Q: What does rigid-ion Morse (force field) give for MgCo₃O₄ (space group Pm)?
A: The unit-cell volume (Z = 1) is 95.99 Å³.

Task: estimate the BEEF-vdW result for Ta₄Mn (space group I4/m).
Answer: unit-cell volume 168.5 Å³, number of atoms in the cell 10 and volume per atom 16.85 Å³

Q: What does DFT (PBEsol) give for CoPd₃Ni₃ (space group R3m)?
A: The unit-cell volume (hexagonal axes) is 260.4 Å³ and the number of formula units Z is 3.

Task: estimate the PET-MAD-S 1.6 (machine-learned potential) result for HfTaTi₂Si₄ (space group Pmmm).
Answer: unit-cell volume (8 atoms) 124.1 Å³

Q: What does vdW-DF2 give for MoCu4 (space group I4/m)?
A: The unit-cell volume is 140.0 Å³, the number of formula units Z is 2 and the volume per atom is 14.00 Å³.

Q: What does PET-OMat-S (machine-learned potential) give for hexagonal-diamond Ge?
A: The unit-cell volume is 95.85 Å³ and the number of atoms in the cell is 4.

Q: What does B3LYP give for B2 LuIr (space group Pm3̄m)?
A: The unit-cell volume is 38.84 Å³ and the number of formula units Z is 1.

Task: estimate the MACE-MPA-0 (machine-learned potential) result for Ti5Nb (space group Cm).
Answer: unit-cell volume (Z = 2) 209.1 Å³

Q: What does DFT (PBEsol) give for BaPt₂Zn₂ (space group I4/mmm)?
A: The unit-cell volume (10 atoms) is 203.3 Å³.

Task: estimate the DFT (PBEsol) result for Tl₂NbSCl₅ (space group I4mm).
Answer: unit-cell volume (18 atoms) 464.2 Å³

Task: estimate the PET-OMat-S (machine-learned potential) result for ordered In₀.₂Al₀.₈Sb (space group R3m).
Answer: unit-cell volume (hexagonal axes) 942.3 Å³ and number of atoms in the cell 30

Q: What does DFT-LDA give for Ni₂Cd₃ (space group P3̄m1)?
A: The unit-cell volume (5 atoms) is 80.43 Å³.